DFT results

hexagonal Nb3S4(10-10) on top of trigonal CaMg2N2(0001) was studied in r²SCAN+rVV10 (remark: this method failed a lab check: work of separation), where its work of interfacial separation equals 1.64 J m-2.

Within r²SCAN+rVV10, trigonal Ta2C(01-11) on top of cubic InAs(110) (remark: this method failed a lab check: work of separation) is found to have a work of interfacial separation of 1.90 J m-2.

Fd-3m PrPt2(111) on Pnma Ni2Si(001) was studied in r²SCAN+rVV10, where its work of interfacial separation equals 3.45 J m-2, its shortest distance across the interface equals 2.37 Å and its work function difference (PrPt2 minus Ni2Si) equals -0.97 eV.

Within r²SCAN+rVV10, rock-salt LiF(100) on top of cubic KBr(100) is found to have a work of interfacial separation of 0.219 J m-2, a shortest distance across the interface of 2.76 Å and an interface dipole of 0.0354 eV.

NiAs-type RhTe(10-11) on top of triclinic HfZrO4(001) [baddeleyite (001)] was studied in r²SCAN+rVV10 (remark: this method failed a lab check: work of separation), where its work of interfacial separation equals 0.43 J m-2.

monoclinic Pd5B2(201) on top of cubic Ir(111) was studied in r²SCAN+rVV10, where its work of interfacial separation equals 3.87 J m-2, its shortest distance across the interface equals 2.09 Å and its work function difference (Pd5B2 minus Ir) equals -0.74 eV.

Within r²SCAN+rVV10, tetragonal W5Si3(100) on top of SiO2(001) [I-42d] (remark: this method failed a lab check: work of separation) is found to have a work of interfacial separation of 0.996 J m-2.

Within r²SCAN+rVV10, rock-salt KF(100) on top of orthorhombic BaCO3(101) is found to have a work of interfacial separation of 0.466 J m-2, a shortest distance across the interface of 2.59 Å and an interface dipole of -0.335 eV.

Within r²SCAN+rVV10, P-4m2 AlGaAs2(100) [zincblende (110)] on Cmcm Sr2Ta2O7(010) is found to have a work of interfacial separation of 1.17 J m-2, a shortest distance across the interface of 1.89 Å and an interface dipole of 1.87 eV.

Within r²SCAN+rVV10, Fd-3m La2Hf2O7(110) on R-3m SnSb2Te4(0001) is found to have a work of interfacial separation of 0.27 J m-2, a shortest distance across the interface of 3.19 Å and an interface dipole of -0.02 eV.

1T-PtTe2(0001) on top of cubic TbHg(111) was studied in r²SCAN+rVV10, where its work of interfacial separation equals 1.89 J m-2, its shortest distance across the interface equals 2.82 Å and its work function difference (PtTe2 minus TbHg) equals 1.70 eV.

Within r²SCAN+rVV10, a Sn(100)/IrO2(100) (rutile type) stack (remark: this method failed its lab check) is found to have a work of separation (WoS) of 2.22 J m-2 and a contact angle of 0 °.

fluorite CaF2(110) on top of tetragonal BaMoO4(001) was studied in r²SCAN+rVV10, where its work of interfacial separation equals 0.58 J m-2, its shortest distance across the interface equals 2.46 Å and its interface dipole equals -0.79 eV.

Within r²SCAN+rVV10, hexagonal Ti(10-11) on top of tetragonal Bi2OS2(001) (remark: this method failed a lab check: work of separation) is found to have a work of interfacial separation of 3.55 J m-2.

Within r²SCAN+rVV10, orthorhombic Ca2SnO4(010) on top of tetragonal K2HgO2(001) is found to have a work of interfacial separation of 0.651 J m-2, a shortest distance across the interface of 2.07 Å and an interface dipole of 3.13 eV.

anti-bixbyite Mg3P2(100) on top of cubic Si(100) was studied in r²SCAN+rVV10, where its work of interfacial separation equals 1.56 J m-2, its shortest distance across the interface equals 2.21 Å and its interface dipole equals -0.408 eV.

Within r²SCAN+rVV10, cubic TiC(100) on top of hexagonal Sc2O2S(0001) (remark: this method failed a lab check: work of separation) is found to have a work of interfacial separation of 1.33 J m-2.

Within r²SCAN+rVV10, cubic Sc2O3(100) on top of tetragonal BaS3(001) is found to have a work of interfacial separation of 0.871 J m-2, a shortest distance across the interface of 2.55 Å and an interface dipole of -0.305 eV.

L10 MnPt(001) on top of cubic BaS(100) was studied in r²SCAN+rVV10 (remark: this method failed a lab check: work of separation), where its work of interfacial separation equals 1.20 J m-2.

Within r²SCAN+rVV10, tetragonal Ir3Si(001) on top of fluorite CaF2(110) (remark: this method failed a lab check: work of separation) is found to have a work of interfacial separation of 0.67 J m-2.

Within r²SCAN+rVV10, monoclinic Al2O3(100) on top of orthorhombic RuP2(101) is found to have a work of interfacial separation of 0.635 J m-2, a shortest distance across the interface of 2.57 Å and an interface dipole of -0.676 eV.

Within r²SCAN+rVV10, rhombohedral ZnPtF6(01-12) on top of cubic Si(110), fit 2 is found to have a work of interfacial separation of 2.99 J m-2, a shortest distance across the interface of 1.59 Å and an interface dipole of 1.49 eV.

Within r²SCAN+rVV10, rock-salt LiF(100) on top of cubic MgSe2(100) is found to have a work of interfacial separation of 0.249 J m-2, a shortest distance across the interface of 2.00 Å and an interface dipole of -1.84 eV.

Within r²SCAN+rVV10, Fm-3m Cu(111) on F-43m CdTe(110) (remark: this method failed a lab check: work of separation) is found to have a work of interfacial separation of 1.15 J m-2.

Within r²SCAN+rVV10, hexagonal ZnO(10-10) on top of orthorhombic ZnSiN2(100) is found to have a work of interfacial separation of 3.69 J m-2, a shortest distance across the interface of 1.71 Å and an interface dipole of -0.673 eV.

Within r²SCAN+rVV10, orthorhombic CaTi2O4(001) on top of tetragonal SnO2(100) (remark: this method failed a lab check: work of separation) is found to have a work of interfacial separation of 2.43 J m-2.

tetragonal HgCdTe2(100) [zincblende (110)] on top of tetragonal HfO2(101) was studied in r²SCAN+rVV10, where its work of interfacial separation equals 0.523 J m-2, its shortest distance across the interface equals 2.25 Å and its interface dipole equals -0.0739 eV.

trigonal TiSe2(0001) on top of antifluorite Na2Te(111) was studied in r²SCAN+rVV10 (remark: this method failed a lab check: work of separation), where its work of interfacial separation equals 0.335 J m-2.

hexagonal Si3N4(10-10) on top of rutile CoF2(100) was studied in r²SCAN+rVV10, where its work of interfacial separation equals 1.48 J m-2, its shortest distance across the interface equals 1.61 Å and its interface dipole equals -1.33 eV.

P63/mcm Y5Ge3(0001) on Pmmn Cu3Al(001) was studied in r²SCAN+rVV10, where its work of interfacial separation equals 2.41 J m-2, its shortest distance across the interface equals 2.39 Å and its work function difference (Y5Ge3 minus Cu3Al) equals -1.08 eV.

TiO2(101) [I41/amd] on top of ε-GaSe(0001) was studied in r²SCAN+rVV10, where its work of interfacial separation equals 0.26 J m-2, its shortest distance across the interface equals 3.05 Å and its interface dipole equals 0.07 eV.

a Ti(0001)/C-terminated Ti3AlC(111) (antiperovskite type) stack was studied in r²SCAN+rVV10, where its work of separation (WoS) equals 5.15 J m-2, its work of adhesion (limited to the metal's work of cohesion) equals 4.81 J m-2, its contact angle equals 0 ° and its interface spacing equals 1.15 Å.